First-principles data

We ran r2SCAN on orthorhombic SrNi2Ga5 (Immm, no. 71) (remark: metallic, and in good metals electrons carry most of the heat) and found that its bulk over shear modulus is 1.55, its longitudinal sound speed is 4.71 km/s, its transverse sound speed is 2.78 km/s, its mean sound speed is 3.08 km/s, its Debye temperature is 355 K and its minimum lattice thermal conductivity is 0.86 W/(m K).